Calculations on Fe6GeSi (P4/mmm) with DFT (PBE) yield a total magnetic moment per formula unit of 12.62 μB.
Calculations on alpha-iron(II) orthosilicate with PBE0 (remark: in its own antiferromagnetic order) yield a net moment of 0.00 μB/formula unit.
With r2SCAN+U, we obtain for Ba2FeNbO6 (Cmmm) a total magnetic moment of 0.00 μB per formula unit.
With DFT (r2SCAN), we obtain for CuHg2Ga (I4/mcm, No. 140) a total magnetic moment of 0.00 μB/formula unit.